RbSn2 (space group P6_3/mmc, no. 194)
functional: r2SCAN
volume of the unit cell: 234.2 Å³
number of atoms in the cell: 6

Y3CoO6 (space group R-3, no. 148)
functional: r2SCAN+rVV10
volume of the unit cell (hexagonal axes): 771.6 Å³
number of formula units Z: 6

TiAlAs (space group Fdd2, no. 43)
functional: PBE
volume of the unit cell: 383.8 Å³
number of formula units Z: 8

AgInGeTe3S (space group P1)
functional: r2SCAN
volume of the unit cell: 224.6 Å³
number of atoms in the cell: 7